First-principles data

r2SCAN meta-GGA run on wurtz-stannite Cu2MnSiS4(110) surface, terminated by MnS over CuS, from the bulk band edges finished: valence band maximum below the vacuum level = 5.2 eV
HSE06 hybrid DFT run on monoclinic AuInSe4 (space group C2/m, no. 12) (remark: doubtful: it relaxed to a cell whose proportions differ from the given one's by over 8%) finished: mean density of states in a window of roughly ±0.2 eV centred on EF = 0.131 states/eV per atom, shear modulus (VRH average) = 14.33 GPa, modulus of elasticity (Hill average) = 36.98 GPa, Voigt-Reuss-Hill Poisson ratio ν_VRH = 0.290, longitudinal sound velocity vl (polycrystalline) = 2.647 km/s, transverse elastic wave velocity in the polycrystal = 1.439 km/s